ErZnGa (P63/mmc, No. 194) | r2SCAN | Er 5d orbital occupancy per atom 2.3 | DOS-weighted average of E − EF over occupied Er 5d states -2.34 eV | Zn 3d orbital occupancy per atom 9.9 | DOS-weighted average of E − EF over occupied Zn 3d states -7.55 eV | Ga 4s orbital occupancy per atom 1.3 | DOS-weighted average of E − EF over occupied Ga 4s states -6.76 eV
VAuZn (Cmcm, No. 63) | r2SCAN | V 3d orbital occupancy per atom 4.0 | DOS-weighted average of E − EF over occupied V 3d states -1.39 eV | Au 5d orbital occupancy per atom 9.7 | DOS-weighted average of E − EF over occupied Au 5d states -5.15 eV | Zn 3d orbital occupancy per atom 10 | DOS-weighted average of E − EF over occupied Zn 3d states -7.48 eV
Sc2TiO5 (Cmc21, No. 36) | r2SCAN | Sc 3d orbital occupancy per atom 1.2 | normalized first moment of the occupied Sc 3d projected density of states about the VBM -2.29 eV | Ti 3d orbital occupancy per atom 1.9 | normalized first moment of the occupied Ti 3d projected density of states about the VBM -2.78 eV | O 2p orbital occupancy per atom 4.9 | normalized first moment of the occupied O 2p projected density of states about the VBM -1.86 eV
K3AuPb4 (Pmmn, No. 59) | r2SCAN | Pb 6p orbital occupancy per atom 2.8 | normalized first moment of the occupied Pb 6p projected density of states about the VBM -1.60 eV
Fe2PtCu (P4/mmm, No. 123) | r2SCAN | Fe 3d orbital occupancy per atom 6.6 | DOS-weighted average of E − EF over occupied Fe 3d states -3.04 eV | Pt 5d orbital occupancy per atom 9.1 | DOS-weighted average of E − EF over occupied Pt 5d states -4.02 eV | Cu 3d orbital occupancy per atom 9.7 | DOS-weighted average of E − EF over occupied Cu 3d states -3.19 eV
Ca2Zn2Sn (Immm, No. 71) | r2SCAN | Zn 3d orbital occupancy per atom 10 | DOS-weighted average of E − EF over occupied Zn 3d states -7.61 eV | Sn 5s orbital occupancy per atom 1.7 | DOS-weighted average of E − EF over occupied Sn 5s states -7.66 eV | Sn 5p orbital occupancy per atom 4.2 | DOS-weighted average of E − EF over occupied Sn 5p states -2.53 eV
FeNi14Si (P4/mmm) | r2SCAN | Fe 3d orbital occupancy per atom 6.6 | DOS-weighted average of E − EF over occupied Fe 3d states -3.60 eV | Ni 3d orbital occupancy per atom 8.8 | DOS-weighted average of E − EF over occupied Ni 3d states -2.33 eV | Si 3p orbital occupancy per atom 3.2 | DOS-weighted average of E − EF over occupied Si 3p states -5.17 eV
FrPb2F5 (I4/mmm, No. 139) | r²SCAN+rVV10 | Pb 6s orbital occupancy per atom 1.8 | normalized first moment of the occupied Pb 6s projected density of states about the VBM -4.97 eV | Pb 6p orbital occupancy per atom 0.8 | normalized first moment of the occupied Pb 6p projected density of states about the VBM -3.48 eV | F 2p orbital occupancy per atom 5.7 | normalized first moment of the occupied F 2p projected density of states about the VBM -2.69 eV
TiFeRhGe (F-43m, No. 216) | r2SCAN | Ge 4s orbital occupancy per atom 1.4 | DOS-weighted average of E − EF over occupied Ge 4s states -10.13 eV | Ge 4p orbital occupancy per atom 3.2 | DOS-weighted average of E − EF over occupied Ge 4p states -4.41 eV
Rb2Pt2Cd (R-3m) | r²SCAN+rVV10 | Rb 4p orbital occupancy per atom 6.0 | DOS-weighted average of E − EF over occupied Rb 4p states -12.79 eV | Pt 5d orbital occupancy per atom 9.3 | DOS-weighted average of E − EF over occupied Pt 5d states -2.56 eV | Cd 4d orbital occupancy per atom 9.9 | DOS-weighted average of E − EF over occupied Cd 4d states -8.91 eV
Zr4TaIn3 (I4/mmm, No. 139) | r2SCAN | Zr 4d orbital occupancy per atom 3.1 | DOS-weighted average of E − EF over occupied Zr 4d states -1.62 eV | Ta 5d orbital occupancy per atom 4.1 | DOS-weighted average of E − EF over occupied Ta 5d states -1.17 eV | In 5s orbital occupancy per atom 1.1 | DOS-weighted average of E − EF over occupied In 5s states -6.18 eV
santite (KB5O6(OH)4·2H2O) | r²SCAN+rVV10 | K 3p orbital occupancy per atom 6.0 | normalized first moment of the occupied K 3p projected density of states about the VBM -10.11 eV | H 1s orbital occupancy per atom 0.4 | normalized first moment of the occupied H 1s projected density of states about the VBM -6.01 eV | B 2p orbital occupancy per atom 1.1 | normalized first moment of the occupied B 2p projected density of states about the VBM -4.47 eV